At the DFT-PBE level, TiCrPt4 (P63/mmc) shows a volume of the conventional unit cell of 400.6 Å³, a number of atoms in the cell of 24 and a volume per atom of 16.69 Å³. At the PET-OMAD-S (machine-learned potential) level, tetragonal strontium titanate shows a conventional cell volume of 235.0 Å³, a number of formula units Z of 4 and a volume per atom of 11.75 Å³. At the DFT (LDA) level, Ga2Al3P4As (R3m) shows a volume of the conventional unit cell (hexagonal axes) of 617.2 Å³, a number of atoms in the cell of 30 and a volume per atom of 20.57 Å³. At the DFT-r2SCAN level, Mg3ZnSe2Te2 (R3m) shows a volume of the conventional unit cell (hexagonal axes) of 687.8 Å³ and a number of atoms in the cell of 24. At the DFT-r2SCAN level, Nb4NiPdS8 (P-1) shows a volume of the unit cell of 239.5 Å³ and a number of atoms in the cell of 14. At the DFT-PBEsol level, Zr4GeCdC2 (P-6m2) shows a unit cell volume of 136.1 Å³ and a number of formula units Z of 1. At the DFT-r2SCAN level, Ba2Au6AgZn (C2/m) shows a cell volume V (Z = 2) of 505.7 Å³. According to DFT-HSE06, Cs2PdF3Br (Amm2) has a cell volume (Z = 2) of 383.2 Å³. According to DFT-PBE, Ta2O5 (Pmmn) has a unit cell volume of 194.4 Å³ and a number of formula units Z of 2. At the SevenNet-l3i5 (machine-learned potential) level, SrCaSn2O6 (P4/mmm) shows a volume of the unit cell of 136.7 Å³, a number of atoms in the cell of 10 and a volume per atom of 13.67 Å³. At the DFT-r2SCAN level, NaSbSe2 (R-3m) shows a unit cell volume (hexagonal axes, Z = 3) of 310.2 Å³ and a volume per atom of 25.85 Å³. At the DFT-PBEsol level, AlB4P5 (Cm) shows a conventional cell volume (Z = 2) of 261.4 Å³. At the MS-B86bl level, Bi4SiSe8 (F-43m) shows a conventional cell volume (Z = 4) of 1637 Å³ and a volume per atom of 31.47 Å³. At the PET-OMat-S+D3(BJ) (machine-learned potential) level, CdHg6SeTeS5 (Cm) shows a volume of the unit cell of 769.6 Å³ and a number of atoms in the cell of 28. According to PBEsol+D4, In2Al2PAs3 (P-4m2) has a conventional cell volume of 194.1 Å³ and a number of formula units Z of 1. According to PBE+D3(BJ), defect chalcopyrite mercury thiogallate (I-4) has a unit cell volume of 316.7 Å³ and a number of atoms in the cell of 14.